Computed values

Crystal & Symmetry & Functional & Result \\
\hline
cesium thallium copper bromide Cs$_2$TlCu$_2$Br$_7$ & I4/mmm & r²SCAN+rVV10 & energy above hull (E$_{hull}$) 33 meV/atom; atomisation energy per atom 2.94 eV per atom; N(E$_F$) 0.21 per eV per atom; bare Sommerfeld coefficient 6.0 mJ/(mol K²); density 5.32 g/cm³; formation energy E$_f$ calculated with spin–orbit coupling (SOC) -1.040 eV per atom \\
intermetallic RhGa$_2$ & P4/mmm & PBEsol+DMFT & γ$_{el}$ 3.279 mJ/(mol K²) \\